At the r²SCAN level, melt-quenched amorphous Zr<sub>0.51</sub>Si<sub>0.29</sub>N<sub>0.2</sub> (remark: a learned potential made the glass) shows a harmonic heat capacity (100 K) of 0.193 J/(g K), a harmonic heat capacity (150 K) of 0.273 J/(g K), a harmonic heat capacity (200 K) of 0.323 J/(g K), a harmonic heat capacity (250 K) of 0.354 J/(g K), a harmonic heat capacity (300 K) of 0.375 J/(g K) and a harmonic heat capacity (400 K) of 0.398 J/(g K).
At the r²SCAN level, hexagonal Ba3 C3 Co1 N3 (P6<sub>3</sub>/m, No. 176) shows a rms displacement at 298 K (N, c) of 0.117 Å and a rms displacement at 298 K (N, perpendicular to c) of 0.130 Å.
According to r²SCAN, tetragonal Hf1 In3 Pd4 (I4/mmm, No. 139) (remark: metallic, and in good metals electrons carry most of the heat) has a bulk over shear modulus of 3.08, a longitudinal sound speed of 4.24 km/s, a transverse sound speed of 2.02 km/s, a mean sound speed of 2.27 km/s, a Debye temperature of 261 K and a minimum lattice thermal conductivity of 0.68 W/(m K).
According to r²SCAN, a cubic C1 Ga3 Ti3(331) slab (Fd-3m, No. 227) has a surface energy of 1.58 J/m2.